- Ga4 Na1 [I4/mmm]: MACE-MPA-0 (machine-learned potential) volume of the conventional unit cell 209.5 Å³, number of atoms in the cell 10
- Al1 Bi1 O3 [P2$_{1}$/m]: GAM volume of the conventional unit cell 142.0 Å³, number of atoms in the cell 10
- CaAuAg [Imma]: DFT-r2SCAN volume of the conventional unit cell (12 atoms) 258.3 Å³
- Zn3CdSSe2Te [P1]: PET-OMat-S (machine-learned potential) volume of the conventional unit cell 204.6 Å³, number of formula units Z 1
- Bi4 Mg2 Sr3 [C2/m]: MACE-MPA-0 (machine-learned potential) volume of the conventional unit cell (18 atoms) 618.3 Å³
- C$_{12}$H$_{18}$Cd$_{2}$Cl$_{4}$N$_{6}$Te$_{2}$ [P$\bar{1}$]: rVV10 volume of the conventional unit cell 564.4 Å³, number of formula units Z 1
- δ-NbNi$_{3}$: AM05 volume of the conventional unit cell 94.88 Å³, number of formula units Z 2, volume per atom 11.86 Å³
- Ba3 O9 Pb2 Zr1 [P$\bar{3}$m1]: DFT-r2SCAN volume of the conventional unit cell (15 atoms) 231.4 Å³